Calculated properties

Within hybrid DFT (HSE06), Tl3Bi(AsO4)2 (#164) is found to have a calculated least direct gap of 4.07 eV, a calculated band gap with spin-orbit coupling of 3.23 eV and a calculated least direct gap with spin-orbit coupling of 3.70 eV.

Within r²SCAN+U, CaNi2(PO4)2 (#15) is found to have a calculated least direct gap of 3.28 eV.

Within DFT (r2SCAN), fluorite PuO2 is found to have a calculated least direct gap of 1.38 eV.

Within hybrid DFT (HSE06), ZnCoGeO4 (#63) is found to have a calculated least direct gap of 2.84 eV.